DFT results

Crystal, Space group, Method, Remark, Result
FrMnSe2, C2/c, r2SCAN+rVV10, -, total magnetic moment 0.00 μB per formula unit
La12OCl34, Pm, r2SCAN, -, net magnetic moment 0.00 μB/formula unit
In7Ga8Al16SbO48, P2, HSE06, -, magnetic moment 0.00 μB per formula unit
PbMgI4, C2/m, HSE06+D3, -, total magnetic moment per formula unit 0.00 μB
Sn4NbO6, P21212, r2SCAN, -, total magnetic moment 0.00 μB per formula unit
Fe9Sn, P4/m, r2SCAN, -, magnetic moment per formula unit 23.74 μB
LiSn3Se4, I4/mmm, r2SCAN+rVV10, -, magnetic moment per formula unit 0.00 μB
CoI2O6, P21, r2SCAN+rVV10, -, magnetic moment 3.00 μB per formula unit
CaAu4Cd2, I4/mmm, r2SCAN, -, magnetic moment 0.00 μB per formula unit
K2InVCl6, P-1, r2SCAN+U+rVV10, -, total magnetic moment 0.00 μB per formula unit
Co3PdFe2, P3m1, r2SCAN, another spin order may be lower, total magnetic moment 11.30 μB/formula unit
LaYTi2O6, Pm, PBE, another spin order may be lower, magnetic moment per formula unit 2.0 μB
AuCrO2, R-3m, PBEsol, not the ground state, magnetic moment 3.0 μB/formula unit
Ag3Tl7, P63mc, r2SCAN, -, total magnetic moment 0.00 μB/formula unit
MgHfS2, P63/mmc, r2SCAN, -, total spin moment 0.00 μB per formula unit
AuSe (gold monoselenide), C2/m, r2SCAN+D4, -, magnetic moment 0.00 μB/formula unit
L12 Ni3Mn, -, PBE, -, magnetic moment 4.81 μB/formula unit
Mn2Fe3, C2/c, r2SCAN, -, magnetic moment 15.87 μB per formula unit
AgNi5, Pmmm, PBEsol, another spin order may be lower, magnetic moment 2.87 μB/formula unit
NiP2O6 (nickel metaphosphate), P-31m, LDA, not the ground state, net magnetisation 2.00 μB per formula unit
Zr2OSe3, R-3m, r2SCAN+rVV10, -, magnetic moment per formula unit 0.00 μB
Ta2Sb, P4/nmm, r2SCAN+rVV10, -, net moment per formula unit 0.00 μB
GdSI, Pmmn, vdW-DF-cx, -, magnetic moment 0.00 μB/formula unit
VW2O6, P42/mnm, r2SCAN, -, net magnetic moment 0.00 μB per formula unit
Mn6ZnGeC2, P4/mmm, PBEsol, another spin order may be lower, magnetic moment per formula unit 8.38 μB
SrAu4Ga4, I422, r2SCAN, -, total magnetic moment 0.00 μB/formula unit
orthorhombic ruthenium diboride, -, r2SCAN, -, magnetic moment 0.00 μB/formula unit
Sm3Y2Pt2Pb, P-42m, r2SCAN, 4f moments left out, net magnetisation 0.33 μB per formula unit
Ca2YWO6, C2/m, r2SCAN+U, -, total magnetic moment 0.00 μB/formula unit
YMgGa3, I-4m2, r2SCAN, -, net moment 0.00 μB/formula unit
Fe5MnNi6, Immm, r2SCAN, another spin order may be lower, magnetic moment 21.32 μB per formula unit
Mg4SiN4, P-43m, r2SCAN, -, net magnetic moment per f.u. 0.00 μB